Computed values

La3AlO (Pm-3m) | r2SCAN, for the best-conducting or the mean polarisation (remark: above a zero of ε1 at 1.03 eV that is too damped to count) | first plasmon energy E_p (best-conducting or mean polarisation) 8.46 eV